HgCd2SeS2 (Cmc21) by G₀W₀@r²SCAN, with spin-orbit coupling where it matters, at 300 K -> DOS mass of holes mdh from G0W0 quasiparticle bands 1.03 mₑ
luzonite-type In3GaAs4 (P-43m) by G₀W₀@r²SCAN, with spin-orbit coupling where it matters, at 300 K -> DOS mass of holes mdh from G0W0 quasiparticle bands 0.72 mₑ